DFT results

Rb₂NaInCl₆ (Fm3̄m, cubic) by r2SCAN+rVV10 => formation energy per atom -2.0 eV atom⁻¹
Zn₂Sn₂As₃N (C2, monoclinic), Ni on the Sn site, in equilibrium with the host's decomposition products by r2SCAN with HSE06 band edges => ΔE_f(q = 0) with the Fermi energy at the VBM 2.46 eV, ΔE_f(q = -1) with the Fermi energy at the VBM 2.61 eV, ΔE_f(q = -2) with the Fermi energy at the VBM 3.40 eV
Cs₄ZnBi₂ (C222₁, orthorhombic) by r2SCAN shifted to the HSE06 gap+SOC => computed absorption onset energy minus bandgap 0.52 eV, direct absorption onset at α = 10 μm⁻¹ 1.72 eV, absorption coefficient at 589 nm from direct transitions 17 per μm, ideal solar conversion efficiency of a 0.5 micron thick PV cell without phonon-assisted absorption 15.0 %
Zr₄Fe₂Ga₅ (P2/m, monoclinic) by r2SCAN+SOC => magnetocrystalline anisotropy constant 0.23 MJ/m³, anisotropy energy E_ani 0.14 meV per magnetic atom, spin magnetization μ₀M 0.17 T
C13H10N2O3 (P-1) by r2SCAN+rVV10 => mean Bader atomic volume of carbon 10.0 Å³, mean Bader atomic volume of hydrogen 5.5 Å³, mean Bader atomic volume of oxygen 16.5 Å³, mean Bader atomic volume of nitrogen 10.7 Å³
Mg₃Al₃Si₂TaO₁₄ (P321, trigonal) by GGA-PBEsol => lowest optical-branch frequency at the BZ center (negative for an imaginary mode) -142.5 cm⁻¹, mean clamped-ion dielectric constant 3.349, orientationally averaged refractive index in the long-wavelength limit 1.830, birefringence Δn (n_e − n_o) 0.072
Ni₂S₃ (R3̄c, rhombohedral) by r²SCAN => CIE L* 79, redness (a*) -2, CIE b* 0.00, chroma C* 2
Sr₅Si₂I₂ (Cmce, orthorhombic) by r2SCAN+rVV10 => formation energy per atom -1.0 eV atom⁻¹